Crystal  Symmetry  System  Functional  Remark  Result
NbPt8Zn2  C2/m, no. 12  -  r²SCAN  -  mean Bader basin volume (Nb) 11.4 Å³; mean Bader basin volume (Pt) 16.8 Å³; mean Bader basin volume (Zn) 10.3 Å³
B2 MnPd  Pm-3m  +3.6% shear strain between [110] and [001]  GGA-PBEsol  not the ground state  lowest optical phonon at the zone centre (negative if imaginary) 194.6 cm⁻¹
Hf3NbCu4  P4/mmm, no. 123  -  GGA-PBEsol  -  density of states within about 0.2 eV of the Fermi level 1.129 states/eV per atom; spin polarisation near the Fermi level 1.08 %
ZrZnGaAl  Pmmm, no. 47  -  r²SCAN  -  field gradient Vzz (Al) 2.90 ×10²¹ V/m²; field gradient's asymmetry (Al) 0.33; quadrupole coupling size (Al) 10.3 MHz; highest NQR line (Al) 3.02 MHz
potassium calcium triiodide  Cmcm, no. 63  -  r2SCAN shifted to the HSE06 gap + spin-orbit coupling  -  refractive index at 589 nm (along a) 1.93; refractive index at 589 nm (along b) 1.92; refractive index at 589 nm (along c) 1.93
Ta5Al2C4N4  P-3m1, no. 164  -  r²SCAN  -  volume 10.9 Å³ per atom
Nb5Ga2Al  I4/mcm  -  r²SCAN  -  permittivity at 633 nm (ε1) 5.5; permittivity at 633 nm (ε2) 21
HfN(100) grown on cubic TaN(100)  -  -  r2SCAN+rVV10  -  work of separation 3.57 J/m²; shortest distance across 2.16 Å; contact potential -0.90 eV
Ti5TaO12  C2/m, no. 12  -  HSE06  -  hole mass in the heaviest direction 24 m_e; hole density of states mass 3.2 m_e; effective density of valence states at 300 K 1.4e+20 per cm³
PrCuSb2  P4/nmm  -  r²SCAN  -  field gradient Vzz (Cu) -0.06 ×10²¹ V/m²; field gradient's asymmetry (Cu) 0.00; quadrupole coupling size (Cu) 0.338 MHz; highest NQR line (Cu) 0.169 MHz
CaMg2As2O8  R-3, no. 148  -  HSE06  -  volume 11.8 Å³ per atom
alpha-trisilicon tetranitride  P31c, no. 159  Ge dopant on a Si site, Wyckoff position 6c at (0.08, 0.51, 0), growth conditions giving the defect its lowest formation energy  r2SCAN with HSE06 band edges  -  formation energy with Fermi level in mid gap 1.16 eV
BiSb3Te6  R-3m, no. 166  CB electrons  r2SCAN + spin-orbit coupling  The undoped crystal's own electrons and holes change the coefficient by 10 μV/K or more up to 10¹⁹ per cm³ at 300 K, up to 10¹⁹ at 600 K and up to 10²⁰ at 900 K, and the second set's often at heavier doping and lower temperature too. Those values, of which some even have their sign reversed, hang on the gap, and on giving electrons and holes the same relaxation time. r2SCAN usually makes a gap too narrow. HSE06 gives these bands a gap of 0.14 eV  highest power factor over relaxation time (300 K) 6.9 ×10¹⁰ W/(m K² s); highest power factor over relaxation time (600 K) 18 ×10¹⁰ W/(m K² s); highest power factor over relaxation time (900 K) 29 ×10¹⁰ W/(m K² s)
Cs3Ag3As2  R-3m  -  MACE-MPA-0 (machine-learned potential)  -  elastic constant C44 9.57 GPa; Poisson's ratio (Hill average) 0.302; longitudinal speed of sound in a polycrystal 2.463 km/s; transverse speed of sound in a polycrystal 1.312 km/s; elastic Debye temperature 133.6 K
Mo2N(100) grown on LaNi2(111)  -  -  r2SCAN+rVV10  -  shortest distance across 1.87 Å
dicesium tetramolybdate  P-1, no. 2  -  r²SCAN  -  hole mass (at 13° from b) 28 m_e